First-principles data

Within r²SCAN+rVV10, La6GeSb2Te3 (No. 12) is found to have an energy above hull (E_hull) of 6 meV atom⁻¹, a cohesive energy of 5.20 eV/atom, a total DOS at the Fermi energy of 0.38 per eV per atom, a band value of the electronic specific heat coefficient of 10.8 mJ/(mol K²), a ρ of 6.29 g/cc and a DFT+SOC formation energy of -1.658 eV/atom. Ga3V2Nb4N3 (No. 15) was studied in r2SCAN, where its energy above hull (E_hull) equals 99 meV atom⁻¹, its cohesive energy equals 5.62 eV/atom, its total DOS at the Fermi energy equals 0.42 per eV per atom, its band value of the electronic specific heat coefficient equals 11.9 mJ/(mol K²) and its ρ equals 7.52 g/cc. Within r2SCAN, Ba3Mg9Ag2 (Immm) is found to have an energy above hull (E_hull) of 95 meV atom⁻¹, a cohesive energy of 1.99 eV/atom, a total DOS at the Fermi energy of 0.65 per eV per atom, a band value of the electronic specific heat coefficient of 21.3 mJ/(mol K²) and a ρ of 3.37 g/cc. Within r2SCAN, Pt4MoV (No. 47) is found to have an energy above hull (E_hull) of 0.0 meV atom⁻¹, a cohesive energy of 6.01 eV/atom, a total DOS at the Fermi energy of 0.50 per eV per atom, a band value of the electronic specific heat coefficient of 7.08 mJ/(mol K²), a ρ of 17.28 g/cc and a DFT+SOC formation energy of -0.486 eV/atom. Within r²SCAN+rVV10, Sc5Te6 (No. 12) is found to have an energy above hull (E_hull) of 29 meV atom⁻¹, a cohesive energy of 4.70 eV/atom, a total DOS at the Fermi energy of 0.58 per eV per atom, a band value of the electronic specific heat coefficient of 15.1 mJ/(mol K²), a ρ of 5.57 g/cc and a DFT+SOC formation energy of -1.405 eV/atom. Within r2SCAN, GaZnCuNb (No. 47) is found to have an energy above hull (E_hull) of 53 meV atom⁻¹, a cohesive energy of 3.89 eV/atom, a total DOS at the Fermi energy of 0.37 per eV per atom, a band value of the electronic specific heat coefficient of 3.48 mJ/(mol K²) and a ρ of 8.33 g/cc. AuNb2 (No. 69) was studied in r2SCAN, where its energy above hull (E_hull) equals 8 meV atom⁻¹, its cohesive energy equals 5.59 eV/atom, its total DOS at the Fermi energy equals 0.65 per eV per atom, its band value of the electronic specific heat coefficient equals 4.62 mJ/(mol K²), its ρ equals 12.04 g/cc and its DFT+SOC formation energy equals -0.182 eV/atom. MnRh2Ge (No. 123) was studied in r2SCAN, where its energy above hull (E_hull) equals 62 meV atom⁻¹, its cohesive energy equals 5.02 eV/atom, its total DOS at the Fermi energy equals 0.36 per eV per atom, its band value of the electronic specific heat coefficient equals 3.36 mJ/(mol K²) and its ρ equals 9.97 g/cc. Within r2SCAN, Mg4Ir7Sb6 (Im-3m) is found to have an energy above hull (E_hull) of 64 meV atom⁻¹, a cohesive energy of 4.60 eV/atom, a total DOS at the Fermi energy of 0.22 per eV per atom, a band value of the electronic specific heat coefficient of 9.0 mJ/(mol K²), a ρ of 11.66 g/cc and a DFT+SOC formation energy of -0.335 eV/atom. Within r2SCAN, Pd3Te2 (No. 155) is found to have an energy above hull (E_hull) of 0.0 meV atom⁻¹, a cohesive energy of 3.77 eV/atom, a total DOS at the Fermi energy of 0.34 per eV per atom, a band value of the electronic specific heat coefficient of 3.95 mJ/(mol K²), a ρ of 8.86 g/cc and a DFT+SOC formation energy of -0.386 eV/atom. As measured, Pd3Te2 (Rh3Te2 type, Cmcm) has a density of 9.87 g/cm³ (X-ray density, X-ray diffraction). NbFeRh2 (P4/mmm) was studied in r2SCAN, where its energy above hull (E_hull) equals 9 meV atom⁻¹, its cohesive energy equals 5.89 eV/atom, its total DOS at the Fermi energy equals 0.50 per eV per atom, its band value of the electronic specific heat coefficient equals 4.68 mJ/(mol K²) and its ρ equals 10.33 g/cc. Within r²SCAN+rVV10, U3CeK3Se8 (No. 166) is found to have an energy above hull (E_hull) of 17 meV atom⁻¹, a cohesive energy of 4.83 eV/atom, a total DOS at the Fermi energy of 0.32 per eV per atom, a band value of the electronic specific heat coefficient of 11.2 mJ/(mol K²) and a ρ of 5.57 g/cc.